Calculated properties

Compound; Space group; System; Functional; Remark; Result
alpha-NaNH2; Fddd; -; r²SCAN with spin–orbit coupling; -; "spin-splitting energy ΔE (VB) 0.00 meV; α (VB spin splitting) 0.00 eV Å; spin-splitting energy ΔE (CB) 0.00 meV; conduction band spin splitting parameter α_c 0.00 eV Å"
orthorhombic Ta2VRh; Ama2; -; DFT (r2SCAN); -; "N(E_F) with SOC 0.48 per eV per atom; binding energy per atom relative to free atoms (SOC included) 6.56 eV atom⁻¹"
triclinic Mo3VS3Te5; P1; substitutional Ta on the Mo site (Ta_Mo) (site 1 of 3), on 1 of 6 sublattice sites; hybrid DFT (HSE06); -; electronic DOS in a window of about ±0.4 eV centered on the Fermi energy 0.326 states/eV per atom
amorphous B2O3-BaO-Al2O3 (30 mol% BaO and 9 mol% Al2O3, balance B2O3); -; -; r²SCAN+rVV10; a learned potential made the glass; "electronic dielectric constant ε_el 2.50; static permittivity ε_s 6.58"
tetragonal HfZr2TiO8; P-42m; under biaxial strain of -0.5% in the (100) plane; RS-DDH; -; theoretical lowest direct band-gap energy E_dir 5.436 eV
orthorhombic NiPtCuGa; Pmmm; -; PBEsol with spin–orbit coupling; -; "λ_e-ph 0.15; Σλ_ν/λ for the three lowest phonon branches (ν = 1–3) 45 %; critical temperature for superconductivity 0.00 K; anisotropic superconducting transition temperature 0.00 K; γ (with electron-phonon mass enhancement) 3.1 mJ/(K² mol of formula units); N_↑(E_F) + N_↓(E_F) 0.28 per eV per atom"
cubic CoRh5S8; F-43m; -; hybrid DFT (HSE06); -; theoretical band gap E_g 0.79 eV
trigonal In6NP2As3; P3m1; under biaxial strain of -2% in the (0001) plane; r²SCAN+D3(BJ)-ATM; -; cell volume per atom 24.3 Å³/atom